r²SCAN+U predicts that AgCoInF6 (P-31c, #163) has a constant-volume specific heat (Cv, 298 K) of 0.495 J/(g K).

r²SCAN+SOC gives Co2NiZnC (P4/mmm, #123) a Co orbital moment for magnetization along the a axis of 0.053 Bohr magnetons.

DFT-HSE06 predicts that HfAlC2 (P4/mmm, #123) (under uniaxial strain of -1.2% in the [001] direction) has a cell volume per atom of 11.4 Å^3/atom.

r²SCAN-L predicts that Ir3Ga2B (Pmm2) has a calculated energy band gap of 0.00 eV.

DFT-r2SCAN predicts that Ba2LaRuO6 (R-3) has a magnitude of e²qQ/h at the La site of 18.4 MHz, a position of the highest-frequency peak in the lanthanum NQR spectrum of 3.93 MHz, a principal EFG component V_zz at the Ru site of 0.33 ×10²¹ V/m², an EFG asymmetry (Ru) of 0.07, a magnitude of e²qQ/h at the Ru site of 3.62 MHz and a position of the highest-frequency peak in the ruthenium NQR spectrum of 1.08 MHz.

r²SCAN shifted to the HSE06 gap predicts that CaCuGeO4·H2O (P21/c) has a long-wavelength refractive index of 1.73, a clamped-ion dielectric permittivity ε(∞) of 3.00, a real refractive index (589 nm) of 1.76, a birefringence in the long-wavelength limit of 0.044, a birefringence Δn at 589 nm of 0.058 and an Abbe value of 35.

PET-OMAD-S+D3(BJ) (machine-learned potential) gives C5H8Se3 (C2/c, #15) a cell volume per atom of 11.6 Å^3/atom.

DFT-PBEsol gives BaTiTa2O8 (P-3m1, #164) (using the BaTiV2O8 cell parameters) a lowest optical phonon frequency at Γ (imaginary shown as negative) of -123.8 cm^-1.

r²SCAN+rVV10 gives C13H9ClN2O2S (P-1) an average net Bader charge per C atom of 0.11 e, an average net Bader charge per H atom of 0.14 e, an average net Bader charge per O atom of -1.38 e, an average net Bader charge per N atom of -1.40 e, an average net Bader charge per S atom of 3.16 e and an average net Bader charge per Cl atom of -0.26 e.

r²SCAN with HSE06 band edges gives Ru_i in zinc-blende carborundum (remark: further charges may be stable) an ε(2+/1+) − E_v of 1.99 eV and an E_c − ε(2+/1+) of 0.24 eV.

HSE06+SOC gives electrons in ottemannite ditin trisulfide a maximum power factor per unit relaxation time (PF/τ) at 300 K of 23 ×10¹⁰ W/(m K² s), a maximum power factor per unit relaxation time (PF/τ) at 600 K of 45 ×10¹⁰ W/(m K² s) and a maximum power factor per unit relaxation time (PF/τ) at 900 K of 58 ×10¹⁰ W/(m K² s).

DFT-r2SCAN gives Co5RuAl6 (Cmmm) a ρ × λ (worst axis) of 26.0 ×10⁻¹⁶ Ω m².